| Compound | System | Theory | Remark | Result |
|---|---|---|---|---|
| a-In–Ga–Zn–O (14.3 at.% In, 14.3 at.% Ga, 14.3 at.% Zn and 57.1 at.% O) | F_{O} defect, mean of the individual site values, EF at the valence band top, Δμ = 0 relative to the F2 and O2 molecules | r²SCAN | the same calculation in HSE06 failed its lab check; a learned potential made the glass | ΔHf of the defect, charge state +1 -2.50 eV |
| amorphous ZrSiO4 | Sb on Si's site, mean over sites, Fermi level at the valence band's top, against rhombohedral Sb and Si | r²SCAN | the same calculation in HSE06 failed its lab check; a learned potential made the glass | ΔHf of the defect, charge state +1 3.81 eV; ΔHf of the defect, charge state 0 6.08 eV; ΔHf of the defect, charge state -1 7.49 eV |